formula & space group & system & method & remark & result \\
\hline
CdGa4Sb4Se & R3m & Ga vacancy, site 3a at 0 0 0.4, in the growth that favours it most & r2SCAN+rVV10 with HSE06 band edges & further charges may be stable & ΔE$_{f}$(q = -2) with the Fermi energy at the VBM 1.94 eV; ΔE$_{f}$(q = -3) with the Fermi energy at the VBM 2.71 eV \\
CrTa$_{2}$O$_{5}$N & Pc, no. 7 & - & r2SCAN+U shifted to the HSE06 gap & - & principal refractive index at 589 nm (19° from a) 2.40; refractive index n$_{b}$ at 589 nm 2.43; principal refractive index at 589 nm (axis inclined 46° to c) 2.55 \\
ScNi$_{2}$Cu$_{4}$ & I4/mmm, no. 139 & - & r2SCAN meta-GGA & - & mean atoms-in-molecules (AIM) charge on Sc 1.63 e; mean atoms-in-molecules (AIM) charge on Ni -0.19 e; mean atoms-in-molecules (AIM) charge on Cu -0.31 e \\
Hf4ZnSn & P4/mmm & 1 + 1 superlattice & MACE-MPA-0 (machine-learned potential) & - & mean atomic volume 20.9 Å³ per atom \\
Ti2PdZn & I4/mmm & - & r2SCAN meta-GGA & - & normalized volume derivative of the magnetic moment, (V/M)(dM/dV) 0.94; bulk modulus 133 GPa \\
Ba2V2O7 & C2/m & electrons & HSE06 with spin–orbit coupling & - & max. power factor/τ (T = 300 K) 13 ×10¹⁰ W/(m K² s); max. power factor/τ (T = 600 K) 18 ×10¹⁰ W/(m K² s); max. power factor/τ (T = 900 K) 17 ×10¹⁰ W/(m K² s) \\
Ag$_{2}$PS$_{4}$ & I-42m, no. 121 & - & r2SCAN meta-GGA & - & heat of formation -0.22 eV/atom \\
InWOF2 & P4/mmm & - & r2SCAN+U & - & m$_{n}$* parallel to the (001) plane 0.60 mₑ; c-axis electron effective mass 0.21 mₑ \\
Ca2InIrO6 & P21/c & - & r2SCAN meta-GGA & - & principal EFG component V$_{zz}$ at the Ca site -3.01 ×10²¹ V/m²; η$_{Q}$(Ca) 0.59; magnitude of the Ca quadrupole coupling constant 2.97 MHz; highest Ca NQR frequency 0.613 MHz; principal EFG component V$_{zz}$ at the In site 6.57 ×10²¹ V/m²; η$_{Q}$(In) 0.66 \\
delafossite NdCuO$_{2}$ & - & 300 K & r2SCAN meta-GGA & - & grain-interior phonon thermal conductivity parallel to a at 100 nm grain size 4.3 W/m-K; lattice contribution to the thermal conductivity along b within one grain of size 100 nm 4.3 W/m-K; κ$_{L}$ along c in a single 100 nm grain 4.5 W/m-K \\
GdMnCu$_{4}$ & F-43m, no. 216 & - & r2SCAN meta-GGA & the magnetic order is undecided & maximum magnetic moment on an individual atom 7.10 Bohr magnetons; magnetisation μ$_{0M}$ 0.00 T; abs(P(E$_{F}$)) 0.00 %; energy by which FM order is favored over the best competing order -16 meV per magnetic atom \\
Ca$_{10}$CuAg & I4/mmm, no. 139 & (110)-plane biaxial strain: +2.4% & DFT (PBEsol) & - & computed band gap E$_{g}$ 0.00 eV \\